Simulation summary

Mn$_6$AlGe (P$\bar{6}$m2) | r²SCAN (remark: not the ground state) | density of states within about 0.2 eV of the Fermi level 0.733 states/eV per atom | spin polarisation near the Fermi level -35.43 % | shear modulus (Hill average) 67.59 GPa | Young's modulus (Hill average) 144.6 GPa | elastic constant C11 132.6 GPa | elastic constant C12 15.66 GPa
Mo$_2$TiS$_2$Se$_4$ (P$\bar{3}$m1) | r²SCAN+rVV10 | density of states within about 0.2 eV of the Fermi level 0.376 states/eV per atom
HfTi3CN (Amm2) | LDA | density of states within about 0.2 eV of the Fermi level 0.592 states/eV per atom
PuAl2 (Fd-3m) | HISS (remark: not the ground state; doubtful: the average over energy may be far from the value at the Fermi level itself, and can even change the other way) | density of states within about 0.2 eV of the Fermi level 1.190 states/eV per atom
GaAl$_3$N$_3$As (Cm), at 8 gigapascals | HSE06 | density of states within about 0.2 eV of the Fermi level 0.026 states/eV per atom
Zr$_3$Cd$_3$Cu$_2$ (P$\bar{6}$2m), lattice fixed to that of Zr$_3$Au$_3$Cu$_2$ | HSEsol | density of states within about 0.2 eV of the Fermi level 0.802 states/eV per atom
VMo (Cmm2) | mBEEF | density of states within about 0.2 eV of the Fermi level 0.830 states/eV per atom
AuAl (Pnma) | r²SCAN | density of states within about 0.2 eV of the Fermi level 0.223 states/eV per atom
NbW$_2$Mo$_8$ (C2/m), (110) slab, t$_{film}$ = 8.3 Å | PBEsol | density of states within about 0.2 eV of the Fermi level 0.923 states/eV per atom
V2MoSi (Ama2) | r²SCAN | density of states within about 0.2 eV of the Fermi level 0.701 states/eV per atom
NiTeS (P3m1) | r²SCAN+D3(BJ) | density of states within about 0.2 eV of the Fermi level 0.412 states/eV per atom | mean Fermi velocity 5.135 10⁵ m/s
V$_2$Ni$_{13}$ (P$\bar{1}$), (100) slab, t$_{film}$ = 8.5 Å | optPBE-vdW | density of states within about 0.2 eV of the Fermi level 1.372 states/eV per atom
MnCo$_2$In (Fm$\bar{3}$m) | HSEsol | density of states within about 0.2 eV of the Fermi level 0.259 states/eV per atom | spin polarisation near the Fermi level -6.94 % | largest spin moment on one atom 4.057 μB
ZrNbW (Imma) | rev-vdW-DF2 | density of states within about 0.2 eV of the Fermi level 1.068 states/eV per atom
LaY4Cd5 (P4/mmm), on the lattice of LaY4In5 | TASK | density of states within about 0.2 eV of the Fermi level 0.676 states/eV per atom
Co$_2$GaGe (Fm$\bar{3}$m), +4.5% (001) biaxial strain, out-of-plane dimension fixed | PBEsol | density of states within about 0.2 eV of the Fermi level 0.455 states/eV per atom | mean Fermi velocity 4.362 10⁵ m/s | spin polarisation near the Fermi level 26.87 % | largest spin moment on one atom 0.678 μB | energy relative to the unstrained cell 54.33 meV/atom | mean in-plane stress, positive in tension 14.86 GPa